Calculations on ordered Ta0.5Nb0.5C (R-3m, rhombohedral) with DFT (PBEsol) yield a heat of formation of -0.66 eV/atom. Calculations on Rb2SiTe4Zn (I-42m, tetragonal) with r2SCAN meta-GGA yield a volume per atom of 34.4 Å³/atom.